Computed values

| Compound | Space group | System | Theory | Result |
|---|---|---|---|---|
| RbCu$_2$Br$_3$ | Cmcm, no. 63 | - | r2SCAN+rVV10 | V$_{zz}$(Rb) 2.68 ×10²¹ V/m²; quadrupole asymmetry parameter for rubidium 0.43; absolute value of eQV_zz/h at the rubidium nucleus 8.64 MHz; highest zero-field quadrupole resonance frequency of the Rb nuclei 4.45 MHz; V$_{zz}$(Cu) 2.85 ×10²¹ V/m²; quadrupole asymmetry parameter for copper 0.85 |
| La$_2$Pd$_5$Zn$_4$ | Fmmm, no. 69 | - | r2SCAN | elastic tensor component C$_{44}$ 24.8 GPa; elastic tensor component C$_{55}$ 37.1 GPa; elastic tensor component C$_{66}$ 34.1 GPa |
| La$_2$Mg$_4$PdCu | Amm2, no. 38 | - | r2SCAN | volume-normalised absorption cross-section of a small spherical particle in water over 400–700 nm 22 μm²/μm³; volume-normalised absorption cross-section of a small spherical particle in water over 700–1350 nm 4.7 μm²/μm³ |
| CeP$_2$O$_6$F$_2$ | P-3m1, no. 164 | - | r2SCAN+rVV10 | average Bader volume of Ce 16.1 Å³; average Bader volume of P 2.8 Å³; average Bader volume of O 16.8 Å³; average Bader volume of F 14.5 Å³ |
| barium aluminum tantalate | R-3m, no. 166 | - | r2SCAN | shear modulus 71.3 GPa; Young's modulus 183 GPa; Poisson coefficient 0.28; D$_{calc}$ 7.14 g/cm3; bulk modulus (K) 141 GPa; elastic anisotropy index Aᵁ 0.49 |
| ordered Mg$_{0.75}$Zn$_{0.25}$Te | P-43m, no. 215 | Te$_{Zn}$ | r2SCAN+rVV10 with HSE06 band edges | charge-state transition level (1-/2-) referenced to the VBM 1.91 eV; charge-state transition level (1-/2-) under the CBM 0.91 eV |
| HfTa$_3$N$_6$ | P2$_1$/m, no. 11 | - | r2SCAN | D$_{calc}$ 12.29 g/cm3; cohesion energy 7.27 eV atom⁻¹; density of states at the Fermi energy 0.20 per eV per atom |
| BaCrO4 | Pnma | (100) surface, ending in BaO over O, from the bulk band edges | HSE06 | surface ionization energy 6.8 eV |